Computed values

Task: estimate the r²SCAN result for Bi3(Se2O5)(SeO3)3F [P21].
Answer: phonon frequency ω of the mode with the highest Raman intensity 837 1/cm, percent of the area under the Raman spectrum due to the strongest band 5, Raman efficiency dS/dΩ of the most intense line 82 ×10⁻⁹ per cm per sr, total Raman scattering efficiency 1600 ×10⁻⁹ per cm per sr and average high-frequency dielectric constant ε∞ 3.89

Task: estimate the HSE06 result for the nitrogen–vacancy complex (N_O–v_O) in ordered Hf0.5Zr0.5O2 [No. 7] (ordered alloy) (remark: a level of N_O–v_O may be missing).
Answer: transition level ε(-/2-) measured from the VBM 5.31 eV, transition level ε(-/2-) measured down from the CBM 0.27 eV, transition level ε(2-/3-) measured from the VBM 5.32 eV and transition level ε(2-/3-) measured down from the CBM 0.26 eV

Task: estimate the r²SCAN result for La2PdSn4 [No. 38] (remark: metallic, and in good metals electrons carry most of the heat).
Answer: B/G 1.94, longitudinal acoustic velocity 3.84 km s⁻¹, transverse sound velocity 2.12 km s⁻¹, average speed of sound 2.36 km s⁻¹, Debye temperature 233 K and minimum lattice thermal conductivity 0.49 W/(m·K)

Task: estimate the r²SCAN result for YIn2GaN4 [No. 156].
Answer: calculated density 6.074 g/cm3, mean distance to the closest neighbouring atom 2.097 Å, unit cell dimension a 3.517 Å, unit-cell parameter c 11.34 Å and mean bond length between the Y site and its 4 nearest neighbours 2.212 Å

Task: estimate the r²SCAN with HSE06 band edges result for the gallium self-interstitial (Ga_i) in Mg2GaPN4 [No. 31] (remark: further charges may be stable).
Answer: transition level ε(+/0) measured from the VBM 3.99 eV and donor ionization energy (+/0) 0.06 eV

Q: What does r²SCAN give for Na4Zr2Ge3O12 [R-3c]?
A: The electron occupation of the 2p subshell per oxygen atom is 5.1 and the occupied O 2p band center relative to the valence band maximum is -1.84 eV.

Q: What does LDA give for Bi4As2Se3 [No. 164] (-3% strain applied along the [1-100] axis)?
A: The computed E_gap is 0.30 eV.

Q: What does r²SCAN+rVV10 give for CsCuS4 [No. 2]?
A: The electron density-of-states effective mass is 1.2 m0, the conduction band effective density of states Nc at room temperature is 3.4e+19 per cm³, the gap to the next-higher conduction band is 0.09 eV, the mh is 2.5 m0, the hole density-of-states effective mass is 4.7 m0 and the Nv at room temperature is 2.5e+20 per cm³.

Task: estimate the r²SCAN result for a random alloy of Zn0.938Cr0.062O [P63mc].
Answer: energy of mixing 13.0 meV atom⁻¹, interaction parameter Ω 0.442 eV per shared site, calculated density 5.64 g/cm3 and departure of the cell volume from Vegard's law (positive if larger) 0.9 %

Q: What does r²SCAN give for a (33-1)-oriented Cu2GaTe3 surface [No. 9]?
A: The surface energy γ is 0.43 J/m2.

Task: estimate the r²SCAN result for MgNiIrIn [No. 216].
Answer: bulk modulus K 144 GPa

Q: What does r²SCAN give for BaNi2Cu [R3m]?
A: The ε1 at 633 nm is -0.79 and the absorptive part ε2 of the complex permittivity for 633 nm light is 17.